Calculated properties

Task: estimate the a learned potential, quasi-harmonic to first order, on a structure that the potential relaxed and DFT didn't result for AlAu₄ in P2₁3, no. 198.
Answer: thermal expansion coefficient along the c axis at 300 K from a machine-learned potential 14.4 ×10⁻⁶ K⁻¹

Task: estimate the r2SCAN+U result for RuMnO₄ in P4̄2₁m, no. 113.
Answer: magnetization M 0.00 μB/atom

Q: What does PET-OMAD-S+D3(BJ) (machine-learned potential) give for a 2D slab of CdCl2-type magnesium chloride (1-layer slab)?
A: The cleaving energy is 0.28 J/m².

Task: estimate the r²SCAN result for InRu₂Lu in Fm3̄m, no. 225.
Answer: mass density 11.82 g/cm^3, energy relative to competing phases 130 meV per atom, cohesive energy of the solid 5.07 eV per atom and density of states at the Fermi energy 1.22 per eV per atom

Q: What does r2SCAN+rVV10 give for GeCl in P3̄m1, no. 164?
A: The E_form is -0.67 eV per atom.

Task: estimate the LDA result for Ge5Si in P-3m1 (-3% biaxial strain in the (0001) plane, other dimensions held).
Answer: strain-induced change in total energy 26.83 meV per atom and mean in-plane normal stress in the tension-positive convention -7.062 GPa

Q: What does GGA-PBE give for lithium tungstate (Li₂WO₄) in R3, no. 146?
A: The mass density is 3.41 g/cm^3, the energy relative to competing phases is -39 meV per atom and the cohesive energy of the solid is 5.71 eV per atom.

Q: What does r²SCAN give for Sr5BiNi2O10 in I4/mmm?
A: The maximum local magnetic moment is 0.66 μ_B, the magnetization is 0.05 T, the abs(P(EF)) is 100 % and the lowest energy among non-FM spin configurations, referenced to FM is 4 meV per magnetic atom.

Task: estimate the r2SCAN+rVV10 result for LiAu2P in I41/amd.
Answer: static εr 15.8

Task: estimate the r2SCAN+rVV10 result for Mg2Os(CN)6 in Immm (remark: without LO-TO splitting).
Answer: highest Γ-point phonon frequency 2238 cm-1

Q: What does r²SCAN give for ScAu₂LuO₄ in P2/m, no. 10 (remark: without LO-TO splitting)?
A: The highest Γ-point phonon frequency is 666 cm-1.

Q: What does GGA-PBEsol give for HfZr3N4 in P-6m2?
A: The E_form is -1.88 eV per atom.

Task: estimate the r²SCAN result for Ca2Ga2O5 in Ima2.
Answer: static εr 13.5

Q: What does a test of r2SCAN+U's magnetic order (no splitting calculated) give for MoClF₂ in Cc, no. 9?
A: The mean AM spin splitting at the HSE06 level is 0.000 eV.

Q: What does r2SCAN+U give for Fe3VO6 in Pna21?
A: The maximum local magnetic moment is 3.87 μ_B, the magnetization is 0.33 T and the lowest energy among non-FM spin configurations, referenced to FM is -192.4 meV per magnetic atom.

Q: What does HSE give for CdRbICl₂ in P4/mbm, no. 127?
A: The calculated E_gap is 2.45 eV.